When monoclinic Ga7HgAs8 in #8 (two dopants in close proximity) is calculated with PBE, the minimum Hg–Hg separation is 4.041 angstrom.